IrRhP4 (Pc) by r2SCAN → conventional cell volume (Z = 2) 182.3 Å³, volume per atom 15.19 Å³
ThCr2Si2-type LaPd2As2 by LDA → volume of the conventional unit cell (Z = 2) 185.5 Å³, volume per atom 18.55 Å³
Ni5PdB6 (Cm) by PBEsol → volume of the conventional unit cell 216.0 Å³, number of formula units Z 2, volume per atom 9.002 Å³
KGaGe (P63/mmc) by r2SCAN → unit-cell volume (6 atoms) 167.2 Å³, volume per atom 27.87 Å³
NbMoN (P3m1) by PBEsol → cell volume 38.24 Å³, number of atoms in the cell 3, volume per atom 12.75 Å³
TaVTe4Se4 (P2) by PBE → volume of the conventional unit cell (10 atoms) 259.7 Å³, volume per atom 25.97 Å³
ZrGeO4 (Cmmm) by LDA → cell volume V (Z = 2) 129.8 Å³
BaY2O4 (Cmcm) by PBE → unit cell volume 449.4 Å³, number of formula units Z 4
fluoroperovskite CsCaF3 by SevenNet-0 (machine-learned potential) → unit cell volume (Z = 1) 96.14 Å³
Cs2HfBr5I (I4mm) by rev-vdW-DF2 → unit cell volume 655.7 Å³, number of formula units Z 2
AuBiMo2O6 (Pmm2) by PBEsol → volume of the unit cell (Z = 1) 128.8 Å³, volume per atom 12.88 Å³
CdTe (Pnma) by PBEsol → unit cell volume 256.7 Å³, number of atoms in the cell 8
CdMgTe2 (P3m1) by LDA → volume of the unit cell 129.6 Å³, number of formula units Z 1, volume per atom 32.39 Å³
CrMnV2O8 (C2/m) by PBE → conventional cell volume (Z = 2) 289.7 Å³
CaSn3 (Pm-3m) by r2SCAN → cell volume (Z = 1) 106.4 Å³
C4H8N2O2Se (P-1) by HSE06+D3 → unit cell volume (Z = 2) 336.5 Å³